First-principles data

formula; functional; valence-band edge of the film above that of the substrate [eV]; conduction-band edge of the film above that of the substrate [eV]
tetragonal BaTe3 (001) covered by tetragonal Ba2HfS4 (001); r2SCAN+rVV10 with HSE06 band edges; -0.13; 0.12
tetragonal SnO (001) covered by rhombohedral CsICl2 (01-12); r2SCAN+rVV10 with HSE06 band edges; -2.51; 0.45